C10H24AlNO in P-1
functional: r²SCAN+rVV10
mean atoms-in-molecules (AIM) basin volume for N: 10.5 Å^3
mean atoms-in-molecules (AIM) basin volume for H: 6.9 Å^3
mean atoms-in-molecules (AIM) basin volume for Al: 5.0 Å^3
mean atoms-in-molecules (AIM) basin volume for C: 9.6 Å^3
mean atoms-in-molecules (AIM) basin volume for O: 13.5 Å^3

Hf5Co2Au in I4/mcm
functional: DFT (r2SCAN)
mean atoms-in-molecules (AIM) basin volume for Hf: 15.8 Å^3
mean atoms-in-molecules (AIM) basin volume for Co: 19.5 Å^3
mean atoms-in-molecules (AIM) basin volume for Au: 28.2 Å^3

ScMg2Ag in Cmcm, #63
functional: DFT (r2SCAN)
mean atoms-in-molecules (AIM) basin volume for Sc: 15.6 Å^3
mean atoms-in-molecules (AIM) basin volume for Mg: 11.1 Å^3
mean atoms-in-molecules (AIM) basin volume for Ag: 43.3 Å^3

RbCuVCl6 in C2, #5
functional: r²SCAN+U+rVV10
mean atoms-in-molecules (AIM) basin volume for Rb: 28.5 Å^3
mean atoms-in-molecules (AIM) basin volume for Cu: 10.8 Å^3
mean atoms-in-molecules (AIM) basin volume for V: 9.4 Å^3
mean atoms-in-molecules (AIM) basin volume for Cl: 30.1 Å^3